First-principles data

Formula  Space group  Functional  Result
C1 Fe6 Sn2 Ti3  P-3m1, no. 164  LAK  unit-cell volume (12 atoms) 153.1 Å³
Ag1 Cd1 In1 Po3  Cm, no. 8  r²SCAN+rVV10  unit-cell volume (Z = 2) 444.1 Å³